Simulation summary

Compound	Space group	Functional	Unit cell volume [Å³]	Number of formula units Z
NaSr2Pb2B3N6	Fmmm	PBEsol	845.9	4